DFT results

Sn2MgS2Se in I4/mmm, no. 139 (at the lattice parameters of MgPb2S2Se) was studied in DFT (PBEsol), where its photon energy at which the absorption coefficient reaches 10 μm⁻¹ equals 1.445 eV, its reflectance (589 nm) equals 47.90 %, its n at 589 nm equals 4.776, its extinction coefficient at 589 nm equals 1.817, its n at 193 nm equals 1.478 and its extinction coefficient at 193 nm equals 1.995. Ba2CuInO3S in P4/nmm was studied in DFT (PBEsol), where its photon energy at which the absorption coefficient reaches 10 μm⁻¹ equals 2.551 eV, its reflectance (589 nm) equals 21.33 %, its n at 589 nm equals 2.697, its extinction coefficient at 589 nm equals 0.214, its n at 193 nm equals 2.643 and its extinction coefficient at 193 nm equals 1.702. AlAgSe2 in P-4m2, no. 115 (under biaxial strain of -3% in the (001) plane) was studied in HSEsol, where its photon energy at which the absorption coefficient reaches 10 μm⁻¹ equals 3.247 eV, its reflectance (589 nm) equals 19.84 %, its n at 589 nm equals 2.601, its extinction coefficient at 589 nm equals 0.111, its n at 193 nm equals 2.664 and its extinction coefficient at 193 nm equals 1.612. Experiment gives unstrained AlAgSe2 (chalcopyrite, I-42d) a refractive index of 2.47.